DFT results

Compound & Symmetry & Method & Result \\
\hline
Sc$_{4}$CoIr & C2/c & r2SCAN meta-GGA & minimum Sc–Co interatomic distance 2.60 angstrom; minimum Sc–Ir interatomic distance 2.70 angstrom \\
Ba$_{2}$AgSn$_{2}$ & C2/m & r2SCAN meta-GGA & shortest Sn–Sn bond length 2.83 angstrom; minimum Ag–Sn interatomic distance 2.88 angstrom; minimum Ba–Sn interatomic distance 3.55 angstrom \\
V$_{5}$Fe$_{4}$Zn & P4/mmm & r2SCAN meta-GGA & minimum V–Fe interatomic distance 2.49 angstrom; minimum V–Zn interatomic distance 2.67 angstrom \\
La & P6/mmm & r2SCAN meta-GGA & shortest La–La bond length 3.45 angstrom \\
Na$_{2}$BaNiH$_{8}$ & P$\bar{3}$m1 & r2SCAN meta-GGA & minimum Ni–H interatomic distance 1.49 angstrom; minimum Na–H interatomic distance 2.16 angstrom; minimum Ba–H interatomic distance 2.84 angstrom \\
Cu$_{6}$AuZn$_{12}$ & R$\bar{3}$ & r2SCAN meta-GGA & shortest Zn–Zn bond length 2.56 angstrom; minimum Cu–Zn interatomic distance 2.59 angstrom; minimum Au–Zn interatomic distance 2.72 angstrom \\
MnTe$_{2}$S$_{6}$ & C2/m & r2SCAN+rVV10 & minimum Mn–S interatomic distance 2.30 angstrom; minimum Te–S interatomic distance 2.51 angstrom \\
Na$_{2}$YPuS$_{4}$ & P2/m & r2SCAN meta-GGA & minimum Y–S interatomic distance 2.75 angstrom; minimum Pu–S interatomic distance 2.80 angstrom; minimum Na–S interatomic distance 2.91 angstrom \\
Tl$_{2}$Cu$_{3}$Br$_{8}$ & C2/m & r2SCAN+rVV10 & minimum Cu–Br interatomic distance 2.36 angstrom; minimum Tl–Br interatomic distance 2.98 angstrom \\
TaNi2Pt8 & C2/m & r2SCAN meta-GGA & minimum Ni–Pt interatomic distance 2.64 angstrom; shortest Pt–Pt bond length 2.70 angstrom; minimum Ta–Pt interatomic distance 2.73 angstrom \\
NH$_{4}$Al(CO$_{3}$)(OH)$_{2}$ & Pnma & r2SCAN+rVV10 & minimum H–O interatomic distance 0.97 angstrom; minimum N–H interatomic distance 1.03 angstrom; minimum C–O interatomic distance 1.27 angstrom; minimum Al–O interatomic distance 1.87 angstrom \\
La6Sb2PSe3 & C2/m & r2SCAN+rVV10 & minimum La–P interatomic distance 3.00 angstrom; minimum La–Se interatomic distance 3.05 angstrom; minimum La–Sb interatomic distance 3.17 angstrom \\